Cr1 F6 Y1 in Fm3̄m, no. 225 / r2SCAN+U / elastic constant C11 253 GPa / elastic constant C12 17.4 GPa / elastic constant C44 16.0 GPa